First-principles data

Formula & Symmetry & System & Functional & Remark & Result \\
\hline
potassium lutetium tungstate (KLuW2O8) & No. 15 & - & DFT-PBE & the highest polar mode's & TO(Γ) frequency 891 cm⁻¹ \\
FePbTeO6 & P-31m & - & PET-OMat-S (machine-learned potential) & - & G_Hill 15.82 GPa; modulus of elasticity (Hill average) 43.02 GPa; highest Γ-point phonon frequency of the simulation cell 632.5 cm⁻¹; configurational energy (P312 ordering taken as zero) 151.8 meV/atom; Poisson's ratio (Voigt–Reuss–Hill average) 0.360 \\
Fe3AlC & No. 166 & - & DFT-r2SCAN & - & unscreened plasma frequency 1.90 eV; r.m.s. Fermi speed 1.52 ×10⁵ m/s; bulk resistivity × electron mean free path 23.9 ×10⁻¹⁶ Ω m²; lowest plasma frequency ω_p 1.54 eV; ω_p,max 2.05 eV; figure of merit ρλ along the optimal transport axis 21.0 ×10⁻¹⁶ Ω m² \\
Nb2WRh & No. 123 & - & DFT-r2SCAN & - & C_abs/V of a small sphere in water (400–700 nm) 10 μm²/μm³; C_abs/V of a small sphere in water (700–1350 nm) 2.7 μm²/μm³ \\
Zr3Zn2In & No. 123 & - & DFT-r2SCAN & - & electronic density of states at the Fermi level N(E_F) 0.73 per eV per atom \\
AgIn2AsS2 & No. 119 & tin-on-indium substitution (Sn_In) & r2SCAN+rVV10 with HSE06 band edges & - & ε(+1/0) − E_v 0.79 eV; donor ionization energy (+1/0) 0.01 eV \\
AgSbTe (110) & No. 14 & - & r2SCAN+rVV10 & - & surface ionization energy 4.9 eV \\
PtSi(101) on Ge2As2Te5(0001) & - & - & r2SCAN+rVV10 & this method failed a lab check: work of separation & interface separation energy 0.98 J m⁻² \\
KGaI2 & Cm & - & r2SCAN+rVV10 & - & electron DOS effective mass 0.66 m₀; 300 K effective density of conduction-band states N_C 1.3e+19 per cm³; ΔE to next CB 0.29 eV; hole effective mass 0.40 m₀; hole DOS mass m_dh 0.62 m₀; effective valence band density of states (300 K) 1.2e+19 per cm³ \\
Ni3AlTe4 & No. 121 & - & PET-OMat-S (machine-learned potential) & - & G_Hill 10.48 GPa; modulus of elasticity (Hill average) 29.78 GPa; c11 71.70 GPa; c12 60.46 GPa; c13 57.23 GPa; c33 72.76 GPa \\
AgIBr2 & No. 12 & - & r2SCAN+rVV10 & - & E_above_hull 21 meV/atom; cohesive energy 2.14 eV per atom; calculated density 5.41 g/cm3; ΔE_f with SOC -0.242 eV per atom \\
Cd2OS & I-42d & at 300 K & DFT-r2SCAN & - & frequency at which the normalised accumulated lattice thermal conductivity reaches 50% 38 cm⁻¹; frequency at which the normalised accumulated lattice thermal conductivity reaches 90% 102 cm⁻¹ \\